| compound | space group | system | functional | isomer shift against CaSnO3 or SnO2 (Sn) [mm/s] | quadrupole splitting (Sn) [mm/s] | field gradient Vzz (Sn) [×10²¹ V/m²] | field gradient's asymmetry (Sn) |
|---|---|---|---|---|---|---|---|
| CuScSnTeSe2 | Cmcm | 119Sn Mössbauer spectrum | r2SCAN meta-GGA | 3.84 | -0.37 | 4.41 | 0.20 |
| Sc2MnSnC | P4/mmm | 119Sn Mössbauer spectrum | r2SCAN meta-GGA | 1.76 | 0.67 | -7.99 | 0.22 |
| orthorhombic AgSnAsS$_4$ | Imma | 119Sn Mössbauer spectrum | r2SCAN meta-GGA | 1.18 | 0.41 | -4.83 | 0.42 |
| Sc6Rh5Sn | Immm | 119Sn Mössbauer spectrum | r2SCAN meta-GGA | 1.91 | -0.09 | 1.03 | 0.57 |
| cubic Sc$_4$Sn$_3$ | I$\bar{4}$3d | 119Sn Mössbauer spectrum | r2SCAN meta-GGA | 1.84 | -0.47 | 5.62 | 0.00 |
| triclinic Na$_2$CrSnBr$_6$ | P1 | 119Sn Mössbauer spectrum | r²SCAN+rVV10 | 4.18 | 0.59 | -7.15 | 0.04 |
| hexagonal NbRuSn | P$\bar{6}$2m | 119Sn Mössbauer spectrum | r2SCAN meta-GGA | 1.44 | -1.20 | 14.3 | 0.20 |
| Ca2HfSnO6 | P21/c | 119Sn Mössbauer spectrum | r2SCAN meta-GGA | 0.05 | -0.16 | 1.74 | 0.80 |
| tetragonal Sn$_2$SbTe | I4$_1$/amd | 119Sn Mössbauer spectrum | r²SCAN+rVV10 | 2.91 | 0.73 | -8.03 | 0.77 |
| orthorhombic Ba$_2$Ga$_3$Sn | Pmm2 | 119Sn Mössbauer spectrum | r2SCAN meta-GGA | 1.88 | 0.58 | -7.00 | 0.16 |
| orthorhombic RhInSn$_2$ | Cmcm | 119Sn Mössbauer spectrum | r2SCAN meta-GGA | 2.08 | -0.56 | 6.74 | 0.20 |
| tetragonal SrMnSn | P4/nmm | 119Sn Mössbauer spectrum | r2SCAN meta-GGA | 1.74 | -0.25 | 3.01 | 0.00 |
| PuSn2I6 | C2/m | 119Sn Mössbauer spectrum | r²SCAN+rVV10 | 4.04 | 0.13 | -1.53 | 0.55 |
| Zr3Ir2Sn3 | P-62m | 119Sn Mössbauer spectrum | r2SCAN meta-GGA | 1.83 | 0.83 | -10.0 | 0.17 |